Calculated properties

At the r2SCAN level, the (001) surface plane of Dy2 Ni1 Sn6 [Cmmm, no. 65] (outermost layer Dy2Sn2, subsurface NiSn4 and, on the other side, outermost layer NiSn4, subsurface Dy2Sn2) shows a mean surface energy of 1.08 J/m² and a mean tensile surface stress averaged over directions of 1.0 N/m.

According to r2SCAN, the (211) surface of Mg3ZnO4 [P-43m] (ending in half a plane of Mg2O2 over MgZnO2) has a mean surface energy of 1.87 J/m², a filled surface states above valence top of 1.00 eV, an empty surface states below conduction bottom of 0.22 eV and a mean tensile surface stress averaged over directions of 1.8 N/m.

According to r2SCAN, the (102) surface plane of Ca1 P1 Pt1 [Pmc21, no. 26] (outermost layer P, subsurface CaP and, on the other side, outermost layer Pt, subsurface CaPt) has a mean surface energy of 1.10 J/m² and a mean tensile surface stress averaged over directions of 1.0 N/m.

According to r2SCAN+rVV10, the (013) surface plane of Ba4 S1 Se2 Te1 [Imma, no. 74] (outermost layer half a layer of Ba, subsurface Se3S and, on the other side, outermost layer half a layer of Ba, subsurface Te2SeS) has a mean surface energy of 0.69 J/m², a filled surface states above valence top of 0.36 eV and a mean tensile surface stress averaged over directions of 0.0 N/m.